At the r2SCAN level, Y$_{3}$TaO$_{7}$ [P1] shows a m$_{e}$* of 6.80 m_0.